Computed values

## tetragonal CaMnC (P4_2/nnm), double counting: fixed, bands: r2scan, kelvin: 600
r2SCAN+DMFT at 600 K with a fixed double counting results
resistivity's change with a tenth of the assumed scattering rate: 4 %
paramagnet's power factor at 600 K by DMFT: 0.1 μW/(cm K²)
paramagnet's electronic thermal conductivity at 600 K by DMFT: 5.4 W/(m K)

## rhombohedral Mg2GaAs (R-3m)
r²SCAN results
plasma frequency: 3.40 eV
rms Fermi velocity: 6.16 ×10⁵ m/s
resistivity times mean free path: 28.2 ×10⁻¹⁶ Ω m²
lowest plasma frequency: 1.68 eV
highest plasma frequency: 4.00 eV
resistivity times mean free path along best axis: 21.2 ×10⁻¹⁶ Ω m²

## CaCuGe (P63/mmc)
r²SCAN results
remark: doubtful: it relaxed to a cell whose proportions differ from the given one's by over 8%
resistivity times mean free path, ρλ (along c): 20.63 10⁻¹⁶ Ω m²

## tetragonal Rb2PBr5 (I4mm)
r2SCAN+rVV10 results
mean Bader basin volume (Rb): 28.4 Å³
mean Bader basin volume (P): 17.1 Å³
mean Bader basin volume (Br): 37.3 Å³

## ScAsO3 (R3m)
r²SCAN results
magnetic moment: 0.0 μB per atom

## CsSbTeO6 (Imma)
r2SCAN+rVV10 results
magnetic moment: 0.0 μB per atom

## P63/mmc CuS(0001) on I41/amd WB(001)
r2SCAN+rVV10 results
shortest distance across: 2.01 Å

## SrCu2O4 (I41/a), Cu vacancy, in equilibrium with the phases into which the crystal would decompose
r2SCAN with HSE06 band edges results
remark: further charges may be stable
formation energy with Fermi level at valence band top (charge +2): 1.14 eV
formation energy with Fermi level at valence band top (charge +1): 1.88 eV
formation energy with Fermi level at valence band top (charge 0): 4.00 eV
formation energy with Fermi level at valence band top (charge -1): 5.98 eV
formation energy with Fermi level at valence band top (charge -2): 8.95 eV
formation energy with Fermi level at valence band top (charge -3): 11.56 eV

## monoclinic MgPdPt4 (P2_1/m)
r²SCAN results
unscreened plasma energy of free electrons: 4.38 eV
least unscreened plasma energy over polarisations: 3.53 eV
plasmonic quality −ε1/ε2 at 633 nm: 0.80
sunlight absorbed by an opaque piece: 27 %
daylight through a 10 nm film: 24 %
width of hyperbolic range: 0.00 eV

## rhombohedral ScH2Br (R-3m)
r2SCAN+rVV10 results
computed least direct gap: 0.60 eV

## trigonal Sr3Al3NbSi2O14 (P321)
r²SCAN results
electron mass (along c): 2.0 m_e

## V4C3 (Cmmm)
isotropic Eliashberg theory in r2SCAN results
superconducting temperature by isotropic Eliashberg theory: 2.4 K

## triclinic HfZr6Zn2 (P-1)
r²SCAN results
elastic constant (C24): -15.1 GPa
elastic constant (C25): -3.8 GPa
elastic constant (C26): 12.3 GPa
elastic constant (C34): 2.9 GPa
elastic constant (C35): -7.5 GPa
elastic constant (C36): -5.1 GPa

## monoclinic NaCaSiO3(OH) (P2_1), at 300 K
r²SCAN results
lattice thermal conductivity (a): 2.4 W/(m K)
lattice thermal conductivity (b): 3.7 W/(m K)
lattice thermal conductivity (c): 2.5 W/(m K)

## Mg3MnTe4 (P-4m2)
HSE06 results
computed least direct gap: 3.34 eV

## tetragonal GeO2 (110) deposited on AlWO4 (20-1)
r2SCAN+rVV10 results
work of separation: 2.64 J/m²
shortest distance across: 1.85 Å
interface dipole: 0.822 eV